r2SCAN gives MnCo2Ir [Pmmm, No. 47] a net moment per formula unit of 5.02 μB. PBE predicts that L10 NiFe [P4/mmm, No. 123] has a net moment per formula unit of 3.18 μB. r2SCAN gives Ti6RuAs2 [P-62m, No. 189] a net moment per formula unit of 1.30 μB. r2SCAN predicts that KVW2O9 [Cmmm, No. 65] has a net moment per formula unit of 0.00 μB. r2SCAN+rVV10 gives potassium tetrafluoroaluminate (KAlF4) [P21/m, No. 11] a net moment per formula unit of 0.00 μB. r2SCAN+rVV10 predicts that La5Ni3Ga2Si3BrF [R3m, No. 160] (remark: the magnetic order is undecided) has a net moment per formula unit of 0.8 μB. HSE06 predicts that Ta2O3Br3 [Amm2, No. 38] has a net moment per formula unit of 0.00 μB. r2SCAN predicts that WCrCo2B2 [Pmn21] has a net moment per formula unit of 0.00 μB.